r2SCAN+rVV10 run on Rb₄LaCe₃S₈ (space group #166) finished: spin splitting between the valence band edges = 2.04 eV, spin splitting between the conduction band edges = 0.11 eV
r2SCAN+U run on CoV2O6·4H2O (space group C2/c) finished: spin splitting between the valence band edges = 0.34 eV, spin splitting between the conduction band edges = 0.00 eV
r2SCAN+U run on MnP₂O₇ (space group #176) finished: spin splitting between the valence band edges = 0.10 eV, spin splitting between the conduction band edges = 0.82 eV